r2SCAN+rVV10 predicts that CaIn2Bi5 in I4/mmm, #139 has an E above hull of 119 meV atom⁻¹, a crystal binding energy relative to isolated atoms of 2.68 eV atom⁻¹, a total DOS at the Fermi energy of 0.63 per eV per atom, a bare linear specific-heat coefficient γb of 11.84 mJ/(mol K²), a D_calc of 9.25 g/cc and a formation energy with SOC of -0.164 eV atom⁻¹.
r2SCAN+rVV10 predicts that Ca3Ga2Sb4 in Pnnm, #58 has an E above hull of 30 meV atom⁻¹, a crystal binding energy relative to isolated atoms of 3.44 eV atom⁻¹, a total DOS at the Fermi energy of 0.015 per eV per atom, a bare linear specific-heat coefficient γb of 0.36 mJ/(mol K²), a D_calc of 4.80 g/cc and a formation energy with SOC of -0.790 eV atom⁻¹.
DFT-r2SCAN gives TaAu3 in P4/mmm an E above hull of 2 meV atom⁻¹, a crystal binding energy relative to isolated atoms of 4.63 eV atom⁻¹, a total DOS at the Fermi energy of 0.52 per eV per atom, a bare linear specific-heat coefficient γb of 4.88 mJ/(mol K²), a D_calc of 18.37 g/cc and a formation energy with SOC of -0.088 eV atom⁻¹.
r2SCAN+rVV10 gives La2NiP in Cmcm, #63 an E above hull of 45 meV atom⁻¹, a crystal binding energy relative to isolated atoms of 5.22 eV atom⁻¹, a total DOS at the Fermi energy of 0.56 per eV per atom, a bare linear specific-heat coefficient γb of 5.28 mJ/(mol K²) and a D_calc of 5.86 g/cc.
DFT-r2SCAN predicts that CmSiO4 in I41/amd has an E above hull of 101 meV atom⁻¹, a crystal binding energy relative to isolated atoms of 6.27 eV atom⁻¹, a total DOS at the Fermi energy of 0.40 per eV per atom, a bare linear specific-heat coefficient γb of 1.14 ×10⁻⁴ k_B/K per atom, a D_calc of 7.34 g/cc and a net magnetisation of 6 μB per formula unit.
DFT-r2SCAN gives Ta2Nb4Si5 in Ibam, #72 an E above hull of 63 meV atom⁻¹, a crystal binding energy relative to isolated atoms of 6.51 eV atom⁻¹, a total DOS at the Fermi energy of 0.46 per eV per atom, a bare linear specific-heat coefficient γb of 11.9 mJ/(mol K²), a D_calc of 8.42 g/cc and a formation energy with SOC of -0.608 eV atom⁻¹.
DFT-r2SCAN gives YCo9Zn2 in P4/mbm, #127 an E above hull of 59 meV atom⁻¹, a crystal binding energy relative to isolated atoms of 4.19 eV atom⁻¹, a total DOS at the Fermi energy of 0.71 per eV per atom, a bare linear specific-heat coefficient γb of 19.9 mJ/(mol K²) and a D_calc of 8.18 g/cc.
DFT-r2SCAN gives SrIr3Si2 in P6/mmm, #191 an E above hull of 21 meV atom⁻¹, a crystal binding energy relative to isolated atoms of 6.24 eV atom⁻¹, a total DOS at the Fermi energy of 0.32 per eV per atom, a bare linear specific-heat coefficient γb of 4.56 mJ/(mol K²), a D_calc of 11.87 g/cc and a formation energy with SOC of -0.798 eV atom⁻¹.
DFT-r2SCAN gives HfZrNbPd in P4mm, #99 an E above hull of 44 meV atom⁻¹, a crystal binding energy relative to isolated atoms of 5.99 eV atom⁻¹, a total DOS at the Fermi energy of 0.79 per eV per atom, a bare linear specific-heat coefficient γb of 7.40 mJ/(mol K²), a D_calc of 10.2 g/cc and a formation energy with SOC of -0.342 eV atom⁻¹.
DFT-r2SCAN predicts that La2RuAu in P4/mmm, #123 has an E above hull of 64 meV atom⁻¹, a crystal binding energy relative to isolated atoms of 4.91 eV atom⁻¹, a total DOS at the Fermi energy of 0.76 per eV per atom, a bare linear specific-heat coefficient γb of 7.20 mJ/(mol K²), a D_calc of 9.74 g/cc and a formation energy with SOC of -0.516 eV atom⁻¹.
DFT-r2SCAN predicts that NbPd2Au6 in C2/m has an E above hull of 49 meV atom⁻¹, a crystal binding energy relative to isolated atoms of 4.04 eV atom⁻¹, a total DOS at the Fermi energy of 0.61 per eV per atom, a bare linear specific-heat coefficient γb of 12.96 mJ/(mol K²), a D_calc of 16.25 g/cc and a formation energy with SOC of -0.145 eV atom⁻¹.
DFT-r2SCAN gives BaAuZn11 in C2/m, #12 an E above hull of 113 meV atom⁻¹, a crystal binding energy relative to isolated atoms of 1.81 eV atom⁻¹, a total DOS at the Fermi energy of 0.32 per eV per atom, a bare linear specific-heat coefficient γb of 9.9 mJ/(mol K²), a D_calc of 7.91 g/cc and a formation energy with SOC of -0.152 eV atom⁻¹.